Sr2InGaS5 [Cmc2_1, #36]; r2SCAN; upper limit of the phonon spectrum 401 cm-1; highest Γ-point LO phonon wavenumber 401 cm-1; first moment of the normalized phonon density of states 182 cm-1; equivalent Debye temperature for the first phonon frequency moment 350 K; width of the largest phonon bandgap 28 cm-1; zero-point energy correction 33.9 meV atom⁻¹
trimanganese silicide [Fm-3m, #225]; r2SCAN; B0 194 GPa
Ru3Co5Ni2 [Cm, #8]; PBEsol; magnetic moment 0.74 μ_B/atom
SrLa4Cr5O15 [C2/m, #12]; HSE06; calculated bandgap energy 0.91 eV
(11-20)-oriented Sc4GaC2Bi surface [P-6m2, #187], slab thickness = 8.4 Å; r2SCAN; calculated bandgap energy 0.00 eV
R-3c Ni3C(01-12) on I41/a SrWO4(101); r²SCAN+rVV10; shortest nearest-neighbor distance across the interface 1.91 angstrom; interfacial dipole 2.43 eV
La3ScS6 [Pnnm, #58]; r2SCAN (remark: without LO-TO splitting); ω_max(Γ) 384 cm-1
InGa3As3N [Pm, #6]; r2SCAN; density 5.648 g/cm³; average nearest-neighbor distance 2.229 angstrom; lattice parameter a 6.339 angstrom; cell parameter along the b axis 3.891 angstrom; c-axis lattice parameter 6.707 angstrom; angle β between the conventional lattice vectors a and c 90.28 °
SbAsP2 [Cm, #8]; r²SCAN+rVV10 and r²SCAN; largest squared electromechanical coupling factor for thickness-shear vibration 12.3 %; largest effective e31 of a substrate-clamped film 0.68 C m⁻²; highest figure of merit for piezoelectric energy harvesting 2.6 GPa
Fe2CoPt3 [Cmmm, #65]; r2SCAN; average Bader volume per Fe atom 10.0 Å3; average Bader volume per Co atom 10.2 Å3; average Bader volume per Pt atom 17.4 Å3
baryte (barium sulfate); revPBE+D3; low-frequency dielectric constant 13.2 [measured: static permittivity = 7.7 (barite, single crystal, principal axis 3)]
HfTi3O8 [P-1, #2], O 1s core level; HSE06; BE relative to the VBM 526.52 eV